Calculated properties

We ran PET-MAD-S 1.6 (machine-learned potential) on Ca4Mg2SbAsBi2 in Cm, #8 and found that its B_0 is 37 GPa.

When Hf6RhBi2 in P-62m is calculated with DFT (r2SCAN), the B_0 is 124 GPa.

When Na2NpGeTe4 in P2/m, #10 is calculated with r2SCAN+rVV10 shifted to the HSE06 gap, the calculated offset of the absorption onset above the band gap is 0.15 eV, the direct absorption edge (α = 10 μm⁻¹) is 2.11 eV, the linear absorption coefficient (direct transitions, 589 nm) is 9.9 per μm and the η_max of an ideal 0.5 μm thick solar cell (direct transitions only) is 21.0 %.

When cubic PtSn2(111) deposited on cubic GaAs(110), lattice match 3 is calculated with r2SCAN+rVV10 (remark: this method failed a lab check: work of separation), the interfacial work of separation is 0.787 J/m^2.

When palladium zinc antimonide (Pd8ZnSb2) in Immm, #71 is calculated with DFT (r2SCAN), the plasma frequency is 4.35 eV, the square root of the mean-square Fermi velocity is 6.39 ×10⁵ m/s, the λ × ρ_0 is 17.5 ×10⁻¹⁶ Ω m², the plasma frequency along the direction where it is lowest is 4.07 eV, the maximum plasma frequency is 4.86 eV and the resistivity × MFP along the best axis is 14.1 ×10⁻¹⁶ Ω m².

We ran DFT (r2SCAN) on copper indium gallium telluride (Cu2InGaTe4) in I-42m, #121 (+0.5% biaxial strain parallel to (001)) and found that its softest optical mode frequency at q = 0 (negative if unstable) is 51.57 1/cm.

We ran hybrid DFT (HSE06) on the zinc germanate(21-31) surface in R-3, #148 (Zn termination above Zn and O, from the bulk band edges) and found that its surface ionization energy is 8.31 eV.

When CdHg3S3Te in R3m is calculated with vdW-DF3-opt1, the cell volume per atom is 27.9 Å^3/atom.

When I on Te's site in Ca5MgTe6 in C2/m (site 4i at 0.26 0 0.74, in the growth that favours it most) is calculated with r2SCAN+rVV10 with HSE06 band edges, the E_f(q = +1, E_F = E_VBM) is -1.32 eV and the E_f(q = 0, E_F = E_VBM) is 1.02 eV.

We ran DFT (r2SCAN) on the (10-10) surface of thulium iron boride (TmFe4B) in P6/mmm, #191 (Tm2Fe2 termination above FeB) and found that its work function Φ is 3.83 eV.

We ran DFT (r2SCAN) on the (3 1 0) surface of zinc manganese palladium oxide (Zn2MnPd2O8) in C2/m, #12 (O termination above O, from the bulk band edges) and found that its E_vac − E_CBM is 6.24 eV.

We ran r2SCAN+rVV10 on Li2CuI3 in Cc and found that its distance to the convex hull is 24 meV per atom, its E_coh is 2.91 eV/atom, its calculated density is 4.22 g/cc and its formation energy with SOC is -0.935 eV/atom.

We ran DFT (r2SCAN) on SrCoZn3 intermetallic in Pm-3m, #221 and found that its mean atoms-in-molecules (AIM) charge on Sr is 1.39 e, its mean atoms-in-molecules (AIM) charge on Co is -0.60 e and its mean atoms-in-molecules (AIM) charge on Zn is -0.26 e.

We ran DFT (r2SCAN) on K2Zn6O7 in P42/mnm and found that its m_e* is 0.29 mₑ.

We ran DFT (r2SCAN) on NiRhIn2 intermetallic in P4/mmm, #123 and found that its minimum nickel–indium bond distance d_min is 2.75 Å and its minimum rhodium–indium bond distance d_min is 2.75 Å.

We ran hybrid DFT (HSE06) on scandium titanium sulfide (Sc2TiS4) in Cmmm, #65 and found that its softest optical mode frequency at q = 0 (negative if unstable) is 108.1 1/cm.

We ran r2SCAN+rVV10 with HSE06 band edges on interstitial Li in 1T-TiS2 in P-3m1 (in the growth that favours it most) and found that its E_f(q = +1, E_F = E_VBM) is -0.51 eV and its E_f(q = 0, E_F = E_VBM) is 0.11 eV.

We ran DFT (r2SCAN) on barium strontium rhodium oxide (Ba2SrRhO6) in C2/m, #12 and found that its B_0 is 110 GPa.

We ran r2SCAN+U on Cr2VO6 in P42/mnm and found that its shear modulus G is 115 GPa, its tensile modulus is 296 GPa, its transverse contraction ratio is 0.29, its calculated density is 4.81 g/cc, its bulk modulus −V(∂P/∂V) is 233 GPa and its A_U is 2.0.

We ran vdW-DF2 on silver tin antimonide (AgSnSb) in F-43m, #216 (remark: without LO-TO splitting) and found that its maximum zone-center phonon frequency (no LO-TO splitting) is 83 1/cm.

We ran DFT (r2SCAN) on nickel zinc germanide (Ni6Zn5Ge) in Immm, #71 and found that its plasma frequency is 5.34 eV, its square root of the mean-square Fermi velocity is 5.89 ×10⁵ m/s, its λ × ρ_0 is 11.3 ×10⁻¹⁶ Ω m², its plasma frequency along the direction where it is lowest is 4.33 eV, its maximum plasma frequency is 6.49 eV and its resistivity × MFP along the best axis is 7.96 ×10⁻¹⁶ Ω m².

When C40H34N4 in P-1, #2 is calculated with r2SCAN+rVV10, the m_e* is 1.70 mₑ.

We ran DFT-PBEsol on indium gold aluminum germanide (In3AuAl3Ge2) in P-62m, #189 (+1.2% biaxial strain parallel to (10-10)) (remark: doubtful) and found that its strain energy E_s is 2.084 meV per atom.

We ran r2SCAN+rVV10 on tetragonal TeO2(101) deposited on tetragonal FeF2(001) and found that its interfacial work of separation is 0.848 J/m^2, its shortest film–substrate distance is 1.99 Å and its interface dipole barrier is -0.416 eV.

We ran DFT (r2SCAN) on a neutral Ca monovacancy in Ca2Ag7 intermetallic in Cmcm, #63 (Ca-rich limit) and found that its defect formation enthalpy ΔH_f is 2.24 eV.

When PuO(AsO4) in C2/c, #15 is calculated with DFT (r2SCAN), the magnitude of the Pu spin magnetic moment with spin-orbit coupling is 2.51 μB.

We ran DFT (r2SCAN) on Co3Sn2Se2 in R-3m and found that its maximum ρλ over the transport axes is 56.4 ×10⁻¹⁶ Ω m² and its degree of transport spin polarisation is 100 %.

When hole carriers in calcium palladium telluride (CaPdTe) in P63/mmc, #194 is calculated with r2SCAN with spin–orbit coupling (remark: The undoped crystal's own electrons and holes change the coefficient by 10 μV/K or more up to 10¹⁸ per cm³ at 300 K, up to 10¹⁹ at 600 K and up to 10²⁰ at 900 K, and the second set's often at heavier doping and lower temperature too. Those values hang on the gap, and on giving electrons and holes the same relaxation time. r2SCAN usually makes a gap too narrow. HSE06 gives these bands a gap of 0.14 eV), the peak thermoelectric power factor per relaxation time at 300 K for a thermopower magnitude of 100 μV/K or more is 3.6 ×10¹⁰ W/(m K² s) and the peak thermoelectric power factor per relaxation time at 900 K for a thermopower magnitude of 100 μV/K or more is 22 ×10¹⁰ W/(m K² s).

When tantalum boride (Ta3B) in P2/m, #10 is calculated with DFT (r2SCAN), the formation enthalpy is -0.44 eV/atom.

When ZrTaMo in Imma is calculated with DFT (r2SCAN), the magnitude of C_Q(Ta) is 470 MHz, the highest ν_NQR(Ta) is 94.4 MHz, the EFG V_zz (Mo) is 4.53 ×10²¹ V/m², the (V_xx − V_yy)/V_zz at the Mo site is 0.36, the magnitude of C_Q(Mo) is 2.41 MHz and the highest ν_NQR(Mo) is 0.705 MHz.

We ran r2SCAN+rVV10 with HSE06 band edges on Co on Nd's site in KNdS2 in R-3m (in the growth that favours it most) and found that its ΔH_f (E_F = E_VBM + E_g/2) is 1.70 eV.

We ran DFT (r2SCAN) on strontium iridium boride (SrIrB) in Cmce, #64 and found that its total DOS at the Fermi energy calculated with SOC is 0.29 per eV per atom.